## FeNi$_{3}$Rh (#1)
r2SCAN results
formation energy: -0.1 eV/atom

## FeSi(100) [P2$_{1}$3] grown on SrTe(100) [Fm$\bar{3}$m]
r2SCAN+rVV10 with HSE06 band edges results
valence offset (film less substrate): 0.44 eV
conduction offset (film less substrate): -0.31 eV

## Mo$_{2}$Nb$_{2}$CN (#156)
HSE06 results
density of states within about 0.2 eV of the Fermi level: 0.402 states/eV per atom

## Sn$_{6}$P$_{2}$TeSe$_{3}$ (#12)
r2SCAN+rVV10 results
reflectance (450 nm): 66 %
reflectance (550 nm): 70 %
reflectance (633 nm): 68 %
reflectance (650 nm): 67 %